r²SCAN+U+rVV10 run on Tl3VCl6 in P21/c finished: principal component of the electric field gradient at the vanadium site = 7.25 ×10²¹ V/m², asymmetry parameter of the electric field gradient at V = 0.31, V quadrupolar coupling magnitude = 9.12 MHz, highest zero-field quadrupole resonance frequency of the V nuclei = 1.93 MHz
r²SCAN+rVV10 run on β-W(110)/BaSnO3(110) junction finished: shortest interatomic distance across the interface = 1.85 Å, interfacial dipole energy = 0.241 eV
TM run on W2V2STe7 in P3m1, +2% biaxial strain in the (0001) plane, other dimensions held (remark: doubtful) finished: mean density of states in a window of roughly ±0.4 eV centred on E_F = 0.293 states/eV per atom, highest spin magnetic moment among all atomic sites = 1.003 μB
HSE run on monoclinic Ga2O3, Ga_i-N_O pair finished: metastable trap level E_t − E_v (2+/3+) = 0.34 eV, metastable trap depth E_c − E_t (2+/3+) = 3.84 eV, metastable trap level E_t − E_v (0/1+) = 3.69 eV, metastable trap depth E_c − E_t (0/1+) = 0.50 eV
HSE06+D3(BJ) run on SO3 in P2_1/c, #14, -1% uniaxial strain along [001] finished: calculated band gap E_g = 7.48 eV
r²SCAN run on Y5Ni2Pt in I4/mcm finished: Ni–Ni nearest-neighbor distance = 2.35 Å, minimum Y–Ni interatomic distance = 2.83 Å, minimum Y–Pt interatomic distance = 3.04 Å
r²SCAN run on Ni2Cu in I4/mmm, #139 finished: width of the energy range where the principal components of Re ε differ in sign = 0.00 eV, average imaginary part of the interband relative permittivity (800–2500 nm) = 63
r²SCAN run on PdF2 in P21/c finished: minimum Pd–F interatomic distance = 1.98 Å